Simulation summary

Calculations on Cu$_2$Co (space group P-6m2) with DFT (r2SCAN) (remark: another spin order may be lower) yield a magnetic moment of 1.81 μB per formula unit.

With DFT (r2SCAN), we obtain for Na2PdCrF7 (space group Imma) (remark: doubtful: a missing or small moment may come from starting with too little spin, or none; another spin order may be lower) a magnetic moment of 1.65 μB per formula unit.

With DFT (r2SCAN), we obtain for HfZnN$_2$ (space group P2/m) a magnetic moment of 0.00 μB per formula unit.

Calculations on Cu$_2$CaBaSi$_2$ (space group P-3m1) with DFT (r2SCAN) yield a magnetic moment of 0.00 μB per formula unit.

Calculations on VTiHf$_2$Te$_8$ (space group C2/m) with r2SCAN+D3(BJ) (remark: another spin order may be lower) yield a magnetic moment of 1.52 μB per formula unit.

Calculations on Zn$_3$Tl$_2$S$_4$ (space group Ibam) with DFT (r2SCAN) yield a magnetic moment of 0.00 μB per formula unit.

With r2SCAN+rVV10, we obtain for Ca$_5$S$_4$Br$_2$ (space group P-3m1) a magnetic moment of 0.00 μB per formula unit.

With DFT (r2SCAN), we obtain for Zr$_2$Li$_6$O$_7$ (space group C2/c) a magnetic moment of 0.00 μB per formula unit.

Calculations on Mg2TeO5 (space group Cmcm) with DFT (r2SCAN) yield a magnetic moment of 0.00 μB per formula unit.

With DFT (r2SCAN), we obtain for Ir$_2$NbTi$_3$ (space group Cmmm) a magnetic moment of 0.00 μB per formula unit.

With DFT (r2SCAN), we obtain for NpCeLi$_2$S$_4$ (space group P2/m) a magnetic moment of 0.00 μB per formula unit.

Calculations on PbCaSb$_2$I$_4$ (space group P3m1) with r2SCAN+rVV10 yield a magnetic moment of 0.00 μB per formula unit.

With DFT (r2SCAN), we obtain for Pt$_2$ZrMg (space group P4/mmm) a magnetic moment of 0.00 μB per formula unit.

Calculations on GaNi$_{14}$Sb (space group P4/mmm) with DFT (r2SCAN) yield a magnetic moment of 7.79 μB per formula unit.

With r2SCAN+rVV10, we obtain for Pt$_3$Pr$_2$Sr (space group Cmcm) (remark: 4f moments left out) a magnetic moment of 0.00 μB per formula unit.

With r2SCAN+rVV10, we obtain for RuMo2Se4 (space group P1) a magnetic moment of 0.00 μB per formula unit.

Calculations on Tm$_6$GaSb$_2$ (space group P$\bar{6}$2m) with DFT (r2SCAN) (remark: 4f moments left out; the magnetic order is undecided) yield a magnetic moment of 4.49 μB per formula unit.

Calculations on AlMn$_2$Si (space group I4/mmm) with DFT (r2SCAN) yield a magnetic moment of 0.00 μB per formula unit.

With DFT (r2SCAN), we obtain for PtNi$_2$Ge (space group I4/mcm) a magnetic moment of 0.00 μB per formula unit.

Calculations on Fe$_4$Cl$_{13}$ (space group P-1) with r2SCAN+rVV10 yield a magnetic moment of 19.00 μB per formula unit.

With r2SCAN+rVV10, we obtain for Cd$_3$PbAg$_8$Si$_4$Te$_8$Se$_8$ (space group C2) a magnetic moment of 0.00 μB per formula unit.

With DFT (r2SCAN), we obtain for Pd$_3$Co (space group R-3m) a magnetic moment of 2.99 μB per formula unit.

Calculations on Cu$_5$Ca (space group P6/mmm) with DFT (r2SCAN) yield a magnetic moment of 0.00 μB per formula unit.

Calculations on L12 Cu$_3$Pd (space group Pm-3m) with DFT (r2SCAN) yield a magnetic moment of 0.00 μB per formula unit.

Calculations on KCu7Mn4Ge4Se16 (space group P1) with hybrid DFT (HSE06) yield a magnetic moment of 0.00 μB per formula unit.

With DFT (r2SCAN), we obtain for ThLa$_2$ (space group Immm) a magnetic moment of 0.00 μB per formula unit.

Calculations on BeTiC (space group I4$_1$md) with DFT (r2SCAN) yield a magnetic moment of 0.00 μB per formula unit.

Calculations on K3Tl2Bi3 (space group Cmcm) with r2SCAN+rVV10 yield a magnetic moment of 0.00 μB per formula unit.

With DFT (r2SCAN), we obtain for ZrGe$_2$ (zirconium digermanide) (space group Cmcm) a magnetic moment of 0.00 μB per formula unit.

Calculations on NiCo$_7$Fe$_8$ (space group P4/mmm) with vdW-DF-cx yield a magnetic moment of 35.68 μB per formula unit.

Calculations on Ga$_{11}$SiO$_{18}$ (space group Cm) with DFT (r2SCAN) yield a magnetic moment of 0.00 μB per formula unit.

With rev-vdW-DF2, we obtain for TaTe$_2$ (tantalum ditelluride) (space group R3m) a magnetic moment of 0.00 μB per formula unit.